Simulation summary

Compound & Space group & Functional & Net moment [μB per atom] \\
\hline
Pb2Cu(OH)4Cl2 & P4mm & r2SCAN+rVV10 & 0.0 \\